At the r²SCAN+rVV10 level, orthorhombic SrZrO<sub>3</sub>(001) on top of cubic ZnSe(110) shows a work of separation of 1.05 J m-2, a d<sub>min</sub> (film–substrate) of 1.95 Å and an interface dipole of -1.16 eV.
At the r²SCAN+rVV10 level, orthorhombic Ba<sub>2</sub>ZnSb<sub>2</sub>(010) on top of rhombohedral Ca<sub>2</sub>PI(0001) shows a work of separation of 0.27 J m-2, a d<sub>min</sub> (film–substrate) of 3.55 Å and an interface dipole of -0.20 eV.